Simulation summary

compound; symmetry; theory; electronic part of the relative permittivity (εel); real part of the refractive index; refractive index anisotropy (Δn); below-gap reflectance; electronic polarizability [Å³ per formula unit]
CuMg14ZnO16; P4/mmm; HSE06; 3.22; 1.79; 0.034; 0.081; 30.3